Calculated properties

r2SCAN run on LiLa2SbO6 in P21/c finished: incompressibility = 98 GPa
r2SCAN+rVV10 run on Ni2Se2Ta in Pnma finished: incompressibility = 61 GPa
r2SCAN run on B6Ba3O16Si2 in P-1 finished: incompressibility = 87 GPa
r2SCAN+rVV10 run on Cd(CH4N2S)2(SCN)2·2H2O in P-1 finished: incompressibility = 18 GPa
r2SCAN run on Ge2NiTb3 in Pnma finished: incompressibility = 81 GPa
r2SCAN+U run on MgO24W9 in R3 finished: incompressibility = 55 GPa
r2SCAN run on Hf2Ni4Sb4Zr in I-42m finished: incompressibility = 120 GPa
r2SCAN run on Rh9Ti2V in P4/mmm finished: incompressibility = 261 GPa
r2SCAN+rVV10 run on CdSb2 in Pna21 finished: incompressibility = 40 GPa
r2SCAN+rVV10 run on AgS8Ta4 in Pm finished: incompressibility = 64 GPa
r2SCAN run on FInMo2O7 in P2/c finished: incompressibility = 106 GPa
r2SCAN run on Nb4CoRu5 in C2/m finished: incompressibility = 243 GPa
r2SCAN run on MnPdPtIn in I-4m2 finished: incompressibility = 153 GPa
SevenNet-0 (machine-learned potential) run on Co2Fe3MnNi4 in Pmm2 finished: incompressibility = 156 GPa
r2SCAN run on HfN2Sc in I41/amd finished: incompressibility = 249 GPa
PET-MAD-S 1.6 (machine-learned potential) run on La2Au2Cu in C2/m finished: incompressibility = 63 GPa
r2SCAN run on In2Ir2RuSnY3 in Amm2 finished: incompressibility = 118 GPa
r2SCAN run on CaGeRu in P4/nmm finished: incompressibility = 71 GPa
r2SCAN+rVV10 run on Al3Ba3P5 in R-3c finished: incompressibility = 45 GPa
r2SCAN+rVV10 run on PSe2Zr2 in R-3m finished: incompressibility = 50 GPa
PBEsol run on CdH6Sr2 in P-3m1, in the Sr2MgH6 lattice finished: incompressibility = 59 GPa
r2SCAN run on TaMn3Ni12 in P4/mmm finished: incompressibility = 196 GPa
r2SCAN+rVV10 run on GdCl3·6H2O in P2/c finished: incompressibility = 27 GPa
r2SCAN run on NbRh4Zn3 in P4/mmm finished: incompressibility = 210 GPa
PBEsol run on LiTi2IO6 in R3 finished: incompressibility = 126 GPa
r2SCAN run on Hf2LiN3 in Cmcm finished: incompressibility = 132 GPa
MACE-MPA-0 (machine-learned potential) run on BeCdMg4S6 in P2/m finished: incompressibility = 35 GPa
r2SCAN+U run on Cu2Nb3O11Ta in P-1 finished: incompressibility = 169 GPa
PBEsol run on FeSi-type GaPt finished: incompressibility = 194 GPa
r2SCAN run on Nb5MoB12 in P6/mmm finished: incompressibility = 300 GPa
r2SCAN run on B3O9RbSr4 in Ama2 finished: incompressibility = 84 GPa
r2SCAN run on AlRu4Sc3 in Pmmm finished: incompressibility = 164 GPa